SnSi₅ [No. 119] by GGA-PBEsol → V/N 22.1 Å3/atom
C₁₆H₁₇NO₄ [No. 4] by r2SCAN+rVV10 → m_e* 18.00 m0
PdCu₃Zn₂ [No. 123] by r²SCAN → magnetic moment per atom 0.00 μB/atom
C₂₆H₂₂CuN₈O₁₂ [No. 2] by r2SCAN+rVV10 → minimum O–H interatomic distance 1.01 Å, minimum N–H interatomic distance 1.02 Å, minimum C–H interatomic distance 1.08 Å, minimum C–O interatomic distance 1.22 Å, minimum C–N interatomic distance 1.33 Å, minimum Cu–N interatomic distance 1.98 Å
Ac3Nb2N5S2 [I4/mmm] by HSE → calculated E_g 0.68 eV
C₂₂H₁₄Cl₂F₄N₆O₂Zn [No. 5] by r2SCAN+rVV10 → absolute value of the nuclear quadrupole coupling constant of oxygen 9.54 MHz, highest O NQR frequency 2.86 MHz, V_zz at the Cl nucleus 11.5 ×10²¹ V/m², (V_xx − V_yy)/V_zz at the Cl site 0.05, absolute value of the nuclear quadrupole coupling constant of chlorine 22.7 MHz, highest Cl NQR frequency 11.3 MHz
Cu3B7O13Cl [F-43c] by r²SCAN → density 3.99 g/cc
ZrNi₂Si₂ [No. 139], Au substituting for Ni, on 1 of 10 sublattice sites by HSE → substitution energy 1.45 eV
Sc₃PdS [No. 63] by r²SCAN → V_zz at the S nucleus -0.48 ×10²¹ V/m², (V_xx − V_yy)/V_zz at the S site 0.69, absolute value of the nuclear quadrupole coupling constant of sulfur 0.799 MHz, highest S NQR frequency 0.430 MHz
RaCdAs2O7 [P-1] by r²SCAN → V_zz at the Ra nucleus 21.5 ×10²¹ V/m², (V_xx − V_yy)/V_zz at the Ra site 0.77, V_zz at the Cd nucleus 12.1 ×10²¹ V/m², (V_xx − V_yy)/V_zz at the Cd site 0.29
Mg₂RhBi₂ [No. 141] by r2SCAN+rVV10 → interband ε_2 at 0.5 eV 89, interband ε_2 at 0.75 eV 56, interband ε_2 at 1 eV 33, interband ε_2 at 1.25 eV 24, interband ε_2 at 1.5 eV 20, interband ε_2 at 2 eV 20
Ga₂TeS₄ [No. 87], F substituting for S by r2SCAN+rVV10 with HSE06 band edges (remark: further charges may be stable) → emission linewidth at room temperature for hole capture by the 0 charge state 0.54 eV